Ga23O27N5 (space group P1, no. 1)
functional: r2SCAN meta-GGA
V/N: 10.3 Å3/atom

K2TcCl6 (space group Fm-3m)
functional: r2SCAN+rVV10
V/N: 25.4 Å3/atom